Computed values

We ran r2SCAN+rVV10 on the 119Sn Mössbauer spectrum of monoclinic Ba2PSb2Sn2 (C2/m) and found that its isomer shift at Sn nuclei (CaSnO3 or SnO2 standard) is 2.44 mm/s, its Mössbauer quadrupole splitting of tin is -0.40 mm/s, its principal component of the electric field gradient at the tin site is 4.66 ×10²¹ V/m² and its asymmetry parameter of the electric field gradient at Sn is 0.39. We ran r2SCAN meta-GGA on the 119Sn Mössbauer spectrum of tetragonal La2SnZn (P4/mmm) and found that its isomer shift at Sn nuclei (CaSnO3 or SnO2 standard) is 2.00 mm/s, its Mössbauer quadrupole splitting of tin is 0.62 mm/s, its principal component of the electric field gradient at the tin site is -7.42 ×10²¹ V/m² and its asymmetry parameter of the electric field gradient at Sn is 0.00. We ran r2SCAN+rVV10 on the 119Sn Mössbauer spectrum of Cs2ThSnTe4 (P2/m) and found that its isomer shift at Sn nuclei (CaSnO3 or SnO2 standard) is 3.73 mm/s, its Mössbauer quadrupole splitting of tin is -0.29 mm/s, its principal component of the electric field gradient at the tin site is 3.54 ×10²¹ V/m² and its asymmetry parameter of the electric field gradient at Sn is 0.03. When the 119Sn Mössbauer spectrum of tetragonal CaF4Sn (P4/mmm) is calculated with r2SCAN meta-GGA, the isomer shift at Sn nuclei (CaSnO3 or SnO2 standard) is 4.71 mm/s, the Mössbauer quadrupole splitting of tin is 0.08 mm/s, the principal component of the electric field gradient at the tin site is -0.92 ×10²¹ V/m² and the asymmetry parameter of the electric field gradient at Sn is 0.00. We ran r2SCAN+rVV10 on the 119Sn Mössbauer spectrum of In2SnBi (Pmmn) and found that its isomer shift at Sn nuclei (CaSnO3 or SnO2 standard) is 2.56 mm/s, its Mössbauer quadrupole splitting of tin is 0.90 mm/s, its principal component of the electric field gradient at the tin site is -10.7 ×10²¹ V/m² and its asymmetry parameter of the electric field gradient at Sn is 0.34. When the 119Sn Mössbauer spectrum of tetragonal IrSc2Sn (P4/mmm) is calculated with r2SCAN meta-GGA, the isomer shift at Sn nuclei (CaSnO3 or SnO2 standard) is 1.99 mm/s, the Mössbauer quadrupole splitting of tin is 1.37 mm/s, the principal component of the electric field gradient at the tin site is -16.5 ×10²¹ V/m² and the asymmetry parameter of the electric field gradient at Sn is 0.00. When the 119Sn Mössbauer spectrum of monoclinic Se2SnSr (P21/m) is calculated with r2SCAN+rVV10, the isomer shift at Sn nuclei (CaSnO3 or SnO2 standard) is 3.72 mm/s, the Mössbauer quadrupole splitting of tin is -0.56 mm/s, the principal component of the electric field gradient at the tin site is 6.62 ×10²¹ V/m² and the asymmetry parameter of the electric field gradient at Sn is 0.38. We ran r2SCAN meta-GGA on the 119Sn Mössbauer spectrum of cubic CuIrMgSn (F-43m) and found that its isomer shift at Sn nuclei (CaSnO3 or SnO2 standard) is 1.21 mm/s and its Mössbauer quadrupole splitting of tin is 0.00 mm/s. When the 119Sn Mössbauer spectrum of triclinic Ag5Au4Sn (P-1) is calculated with r2SCAN meta-GGA, the isomer shift at Sn nuclei (CaSnO3 or SnO2 standard) is 2.10 mm/s, the Mössbauer quadrupole splitting of tin is -0.26 mm/s, the principal component of the electric field gradient at the tin site is 2.93 ×10²¹ V/m² and the asymmetry parameter of the electric field gradient at Sn is 0.70. When the 119Sn Mössbauer spectrum of orthorhombic AgAu6Sn (Amm2) is calculated with r2SCAN meta-GGA, the isomer shift at Sn nuclei (CaSnO3 or SnO2 standard) is 2.02 mm/s, the Mössbauer quadrupole splitting of tin is -0.12 mm/s, the principal component of the electric field gradient at the tin site is 1.46 ×10²¹ V/m² and the asymmetry parameter of the electric field gradient at Sn is 0.28. When the 119Sn Mössbauer spectrum of tetragonal Ba2Ge3Pd4Sn (P-4m2) is calculated with r2SCAN meta-GGA, the isomer shift at Sn nuclei (CaSnO3 or SnO2 standard) is 2.04 mm/s, the Mössbauer quadrupole splitting of tin is 1.44 mm/s, the principal component of the electric field gradient at the tin site is -17.3 ×10²¹ V/m² and the asymmetry parameter of the electric field gradient at Sn is 0.00. When the 119Sn Mössbauer spectrum of rhombohedral K3Pu3S8Sn (R-3m) is calculated with r2SCAN+rVV10, the isomer shift at Sn nuclei (CaSnO3 or SnO2 standard) is 1.70 mm/s, the Mössbauer quadrupole splitting of tin is 0.08 mm/s, the principal component of the electric field gradient at the tin site is -0.92 ×10²¹ V/m² and the asymmetry parameter of the electric field gradient at Sn is 0.00. We ran r2SCAN meta-GGA on the 119Sn Mössbauer spectrum of trigonal CaGaSn (P3m1) and found that its isomer shift at Sn nuclei (CaSnO3 or SnO2 standard) is 1.91 mm/s, its Mössbauer quadrupole splitting of tin is -0.07 mm/s, its principal component of the electric field gradient at the tin site is 0.82 ×10²¹ V/m² and its asymmetry parameter of the electric field gradient at Sn is 0.00. We ran r2SCAN+rVV10 on the 119Sn Mössbauer spectrum of rhombohedral Au2BiSn (R3m) and found that its isomer shift at Sn nuclei (CaSnO3 or SnO2 standard) is 2.41 mm/s, its Mössbauer quadrupole splitting of tin is -0.29 mm/s, its principal component of the electric field gradient at the tin site is 3.54 ×10²¹ V/m² and its asymmetry parameter of the electric field gradient at Sn is 0.00. When the 119Sn Mössbauer spectrum of monoclinic AsCs2HSn (P21/m) is calculated with r2SCAN+rVV10, the isomer shift at Sn nuclei (CaSnO3 or SnO2 standard) is 2.20 mm/s, the Mössbauer quadrupole splitting of tin is 1.47 mm/s, the principal component of the electric field gradient at the tin site is -17.7 ×10²¹ V/m² and the asymmetry parameter of the electric field gradient at Sn is 0.12. We ran r2SCAN meta-GGA on the 119Sn Mössbauer spectrum of Pt2SnSb (P-6m2) and found that its isomer shift at Sn nuclei (CaSnO3 or SnO2 standard) is 1.73 mm/s, its Mössbauer quadrupole splitting of tin is -0.50 mm/s, its principal component of the electric field gradient at the tin site is 5.99 ×10²¹ V/m² and its asymmetry parameter of the electric field gradient at Sn is 0.00. When the 119Sn Mössbauer spectrum of hexagonal SnZr5 (P-62m) is calculated with r2SCAN meta-GGA, the isomer shift at Sn nuclei (CaSnO3 or SnO2 standard) is 1.55 mm/s, the Mössbauer quadrupole splitting of tin is 0.51 mm/s, the principal component of the electric field gradient at the tin site is -6.10 ×10²¹ V/m² and the asymmetry parameter of the electric field gradient at Sn is 0.00. We ran r2SCAN meta-GGA on the 119Sn Mössbauer spectrum of Ca3Rh4Sn4 (I-43m) and found that its isomer shift at Sn nuclei (CaSnO3 or SnO2 standard) is 1.78 mm/s, its Mössbauer quadrupole splitting of tin is 1.67 mm/s, its principal component of the electric field gradient at the tin site is -20.2 ×10²¹ V/m² and its asymmetry parameter of the electric field gradient at Sn is 0.00.